Simulation summary

r2SCAN+rVV10 gives NbSi (space group P213) a cell volume of 127.6 Å³, a number of formula units Z of 4 and a volume per atom of 15.95 Å³.

LDA predicts that IrCu<sub>3</sub>Ag<sub>2</sub> (space group P-3m1) has a cell volume (6 atoms) of 79.61 Å³ and a volume per atom of 13.27 Å³.

MACE-MPA-0 (machine-learned potential) predicts that Mg<sub>4</sub>ZnS<sub>4</sub>Se (space group Cm) has a unit cell volume of 467.5 Å³ and a number of formula units Z of 2.

r2SCAN+rVV10 gives PtI3Cl (space group P-1) a unit-cell volume of 323.6 Å³, a number of atoms in the cell of 10 and a volume per atom of 32.36 Å³.

PET-OMat-S (machine-learned potential) gives NbP (space group I41md) a cell volume V of 129.3 Å³ and a number of formula units Z of 4.

HSE12s predicts that ScZrV2P2 (space group I4mm) has a cell volume V of 180.7 Å³ and a number of formula units Z of 2.

PBEsol predicts that In4NPSb2 (space group P3m1) has a volume of the conventional unit cell of 214.2 Å³, a number of formula units Z of 1 and a volume per atom of 26.77 Å³.

HSE06 gives Ni<sub>4</sub>NbV<sub>3</sub> (space group I4/mmm) a unit cell volume of 193.7 Å³ and a number of formula units Z of 2.

PBEsol gives NaBaSrO<sub>6</sub>I (space group F-43m) a conventional cell volume (40 atoms) of 553.0 Å³ and a volume per atom of 13.82 Å³.

LDA gives Mo<sub>3</sub>SnS<sub>7</sub>Se (space group P3m1) a unit-cell volume of 219.0 Å³, a number of formula units Z of 1 and a volume per atom of 18.25 Å³.

r2SCAN gives PbCu<sub>5</sub>O<sub>6</sub> (space group Imma) a unit cell volume (Z = 4) of 558.7 Å³.

r2SCAN gives Sr<sub>4</sub>O<sub>3</sub> (space group P-43m) a volume of the unit cell of 185.8 Å³ and a number of atoms in the cell of 7.

r2SCAN+U+rVV10 predicts that Mo<sub>2</sub>O<sub>2</sub>BrCl<sub>5</sub> (space group P2<sub>1</sub>) has a unit cell volume (20 atoms) of 459.8 Å³.

PBEsol predicts that GaNbC<sub>2</sub> (space group P6<sub>3</sub>mc) has a volume of the unit cell (Z = 2) of 107.5 Å³.

r2SCAN+rVV10 predicts that Ba<sub>2</sub>ZnAsP (space group Pmmn) has a unit cell volume (Z = 2) of 294.9 Å³.

PBE predicts that CdZnSe2 (space group P3m1) has a unit cell volume (16 atoms) of 427.2 Å³.

HSE06 gives BeZn<sub>3</sub>SeS<sub>3</sub> (space group R3m) a unit cell volume (hexagonal axes) of 459.8 Å³ and a number of atoms in the cell of 24.

r2SCAN gives La<sub>3</sub>Rh<sub>8</sub>In (space group R3m) a unit cell volume (hexagonal axes) of 658.1 Å³, a number of formula units Z of 3 and a volume per atom of 18.28 Å³.

PBEsol gives Ti<sub>3</sub>Ir<sub>2</sub>ZnGa<sub>2</sub>Al (space group Amm2) a unit cell volume (18 atoms) of 266.4 Å³.

BEEF-vdW predicts that Li<sub>12</sub>Ni<sub>9</sub>Al<sub>26</sub>Si (space group P-3m1) has a unit cell volume (48 atoms) of 644.6 Å³.

PET-OMAD-S (machine-learned potential) predicts that RbTlGe2Cl6 (space group R3) has a volume of the conventional unit cell (hexagonal axes) of 861.1 Å³ and a number of formula units Z of 3.

r2SCAN gives HfTaW<sub>2</sub>Si<sub>4</sub>C<sub>8</sub> (space group Cm) a cell volume (32 atoms) of 386.3 Å³.

PET-OMat-S (machine-learned potential) predicts that Rh<sub>4</sub>Ni (space group I4/mmm) has a unit-cell volume of 134.3 Å³ and a number of atoms in the cell of 10.

r2SCAN gives Cs<sub>3</sub>TaO<sub>4</sub> (space group I-42m) a cell volume (16 atoms) of 443.9 Å³.

rSCAN predicts that B1 InN has a conventional cell volume (Z = 4) of 100.3 Å³.

PBEsol predicts that Ti5Co6Ni2Cu2In5 (space group I-4m2) has a cell volume of 550.4 Å³ and a number of formula units Z of 2.

PBEsol predicts that AgGaSe2 (space group Pna21) has a volume of the unit cell (16 atoms) of 389.2 Å³.

r2SCAN gives Sr<sub>6</sub>Bi<sub>2</sub>Ga<sub>12</sub>O<sub>27</sub> (space group R3) a cell volume V (hexagonal axes, 141 atoms) of 2070 Å³.

r2SCAN+rVV10 predicts that Rb2SrSnBr6 (space group P21/c) has a volume of the unit cell of 731.6 Å³, a number of formula units Z of 2 and a volume per atom of 36.58 Å³.

r2SCAN predicts that ordered Mg<sub>0.5</sub>Zn<sub>0.5</sub>Ga<sub>3</sub> (space group Fm-3m) has a conventional cell volume (32 atoms) of 555.2 Å³.

r2SCAN gives Ga<sub>8</sub>Zr<sub>2</sub>N<sub>9</sub> (space group P3m1) a unit-cell volume (Z = 1) of 231.0 Å³ and a volume per atom of 12.16 Å³.

MACE-MPA-0 (machine-learned potential) gives BiTaS4 (space group Cmmm) a cell volume V of 296.7 Å³ and a number of formula units Z of 2.